First-principles data

- AgCuZn in P3m1: r2SCAN meta-GGA cell volume 43.01 Å³, number of formula units Z 1
- Heusler MnRh2Sn in Fm-3m: r2SCAN meta-GGA volume of the conventional unit cell (16 atoms) 244.5 Å³
- strontium dioxide in I4/mmm: AM05 cell volume V 83.16 Å³, number of atoms in the cell 6
- ScIr2Ga in Fm-3m: PET-OMat-S (machine-learned potential) conventional cell volume (Z = 4) 246.2 Å³
- SnRu2Se4 in P1: r²SCAN+rVV10 unit-cell volume (Z = 11) 1485 Å³, volume per atom 19.28 Å³
- TaV2N3 in P31m: vdW-DF2 unit cell volume (Z = 2) 147.3 Å³
- O4ThZr in P2_1: HSEsol cell volume 153.8 Å³, number of atoms in the cell 12, volume per atom 12.82 Å³
- Bi3In3Pd in I4mm: PET-OMAD-S (machine-learned potential) volume of the unit cell (14 atoms) 355.9 Å³
- aluminum orthoniobate in I4_1md: r2SCAN meta-GGA cell volume V (24 atoms) 247.4 Å³, volume per atom 10.31 Å³
- Cu2P5SbTi4 in Fmm2: DFT (PBEsol) volume of the unit cell 711.6 Å³, number of formula units Z 4
- SrCaSe3S in Aem2: DFT (PBEsol) unit cell volume 583.1 Å³, number of formula units Z 4
- Br6OSr4 in P6_3mc: r²SCAN+rVV10 volume of the unit cell 630.1 Å³, number of formula units Z 2
- S3Se5Sn3V in P3m1: rev-vdW-DF2 unit cell volume (12 atoms) 271.0 Å³
- AsIn2Sb in P-4m2: r²SCAN+rVV10 conventional cell volume (4 atoms) 125.8 Å³
- Al2O8PV in C2: PBE0 volume of the conventional unit cell (Z = 2) 424.8 Å³
- Cr2GeNiO6 in R3: r²SCAN+U conventional cell volume (hexagonal axes, 30 atoms) 288.6 Å³